DFT results

According to r²SCAN+rVV10, tetragonal SnAgCu (P4/nmm) has a calculated band gap of 0.00 eV.
In the lab, Li (Im-3m) shows a bulk modulus of 11.8 GPa (298 K, isothermal). At the r2SCAN meta-GGA level, cubic Li (Fm-3m) shows a bulk modulus of 13 GPa.
According to r2SCAN meta-GGA, SrYB12 (Fm-3m) has an absorption of a small sphere in water (400 to 700 nm) of 4.9 μm²/μm³ and an absorption of a small sphere in water (700 to 1350 nm) of 22 μm²/μm³.
At the r²SCAN+D4+SOC level, monoclinic Bi3Ga3Cd3SeS2 (Cm) (remark: doubtful: it includes the strain energy of another functional's geometry) shows a formation energy of -0.37 eV/atom.
According to r2SCAN meta-GGA, tetragonal Ag2BaGe2 (I4/mmm) has a superconducting gap of 0.026 meV, a London penetration depth of 45 nm, a coherence length of 4700 nm, a Sommerfeld coefficient with phonon enhancement of 5.7 mJ/(K² mol of formula units), a states of both spins at Fermi level of 0.35 per eV per atom and a plasma energy of 5.2 eV.
According to r2SCAN meta-GGA, tetragonal Sn4Zn3PtSr2 (P-4m2) has a mean Bader basin volume (Sr) of 20.3 Å³, a mean Bader basin volume (Pt) of 27.8 Å³, a mean Bader basin volume (Zn) of 19.5 Å³ and a mean Bader basin volume (Sn) of 28.3 Å³.
According to r2SCAN meta-GGA, Al 2p in AlYO3 perovskite (reference: aluminium, in space group 225) has a binding energy from the valence band top of 71.69 eV, a binding energy shift of -1.01 eV, an initial state part of the shift of -3.24 eV and a screening part of the shift of 2.23 eV.
According to LAK, orthorhombic Mo3W (Immm) (using the TiMo3 cell parameters) has a density of states within about 0.2 eV of the Fermi level of 0.482 states/eV per atom and a mean Fermi velocity of 7.281 10⁵ m/s.
According to r2SCAN meta-GGA, Cs2PbGeO4 (Pmmn) has a calculated band gap of 3.41 eV.
According to r2SCAN meta-GGA, trigonal GeSi5 (P-3m1) (under uniaxial strain of +2% in the [0001] direction) has a hole mass (harmonic mean over directions) of 0.201 m_e, an energy relative to the unstrained cell of 4.705 meV/atom and a uniaxial stress, positive in tension of 3.691 GPa.
At the r2SCAN meta-GGA level, hexagonal Zn6Y2Ba (P6/mmm) shows a unscreened plasma energy of free electrons of 4.22 eV, a least unscreened plasma energy over polarisations of 3.91 eV, a lowest plasmon of 11.74 eV, a plasmonic quality −ε1/ε2 at 633 nm of 0.69, a sunlight absorbed by an opaque piece of 36 % and a daylight through a 10 nm film of 42 %.
According to r2SCAN meta-GGA, CaLa2Ni6 (P6/mmm) has an elastic constant (C11) of 155 GPa, an elastic constant (C12) of 86.6 GPa, an elastic constant (C13) of 57.0 GPa, an elastic constant (C33) of 113 GPa and an elastic constant (C44) of 28.7 GPa.
According to r2SCAN meta-GGA, SrBe(OH)4 (I41/acd) has a gap slope with pressure of 98.6 meV/GPa, a calculated gap slope with log volume of -3.96 eV, a calculated least direct gap slope with log volume of -3.96 eV and a hydrostatic bulk modulus of 40.2 GPa.
According to r2SCAN meta-GGA, tetragonal Ag5SeF4 (I4/m) has a resistivity times mean free path along worst axis of 67.0 ×10⁻¹⁶ Ω m².
According to DFT (PBEsol), tetragonal Ta2Si (I4/mcm) (-1.2% (110) biaxial strain) has a lowest optical phonon at the zone centre (negative if imaginary) of 114.3 cm⁻¹.
According to DD-RSH-CAM, the point defect Na(Ba) in orthorhombic BaF2 (remark: further charges may be stable) has a transition level above valence band (+1/0) of 1.92 eV, a transition level below conduction band (+1/0) of 10.62 eV, a transition level above valence band (0/-1) of 3.49 eV and a transition level below conduction band (0/-1) of 9.05 eV.
At the r2SCAN meta-GGA level, trigonal Ga2Ni2MgY (P-3m1) shows a states at the Fermi level of 0.62 per eV per atom.
At the PBE0 level, the point defect Cl(O) in monoclinic ZrO2 (P21/c) (remark: the host may rearrange around Cl_O(+3)) shows a transition level above valence band (+3/+1) of 0.93 eV.
At the r²SCAN shifted to the HSE06 gap level, CuPO4 (C2/c) shows a calculated onset above band gap of 0.25 eV, an onset of direct absorption at 10 per μm of 2.81 eV, a direct absorption at 589 nm of 0.00 per μm and an efficiency of an ideal solar cell 0.5 μm thick by direct absorption of 13.1 %.
According to vdW-DF-cx, antiperovskite InSc3N (Pm-3m) has a density of states within about 0.4 eV of the Fermi level of 0.465 states/eV per atom.
At the r²SCAN+rVV10 with HSE06 band edges level, the 2D heterostructure WSe2/WS2 shows an electron barrier from the lower sheet into the upper of 0.278 eV.
According to r2SCAN meta-GGA, monoclinic TcK2O4 (C2/m) has a field gradient Vzz (Tc) of -8.26 ×10²¹ V/m², a field gradient's asymmetry (Tc) of 0.30, a quadrupole coupling size (Tc) of 25.8 MHz and a highest NQR line (Tc) of 4.26 MHz.
According to r2SCAN meta-GGA, orthorhombic ZnPt2La (Pmmn) has a reflectance (450 nm) of 48 %, a reflectance (550 nm) of 57 %, a reflectance (633 nm) of 58 % and a reflectance (650 nm) of 59 %.
According to r²SCAN+rVV10 shifted to the HSE06 gap, C4H4O4 (P21/c) has an onset of direct absorption at 1 per μm of 4.68 eV, a calculated onset above band gap of 0.23 eV, an onset of direct absorption at 10 per μm of 4.78 eV, a direct absorption at 589 nm of 0.00 per μm and an efficiency of an ideal solar cell 0.5 μm thick by direct absorption of 0.0 %.